Computed values

## LiGd2RhO6 (space group P21/c)
DFT-r2SCAN results
Gd 5d electron count per atom (filled states): 1.2
occupied Gd 5d band centre relative to EF: -3.51 eV
Gd 4f electron count per atom (filled states): 7.1
occupied Gd 4f band centre relative to EF: -3.15 eV
Rh 4d electron count per atom (filled states): 6.7
occupied Rh 4d band centre relative to EF: -4.41 eV

## kagome iron monostannide (space group P6/mmm)
DFT-r2SCAN results
shear modulus: 53 GPa
modulus of elasticity in tension: 134 GPa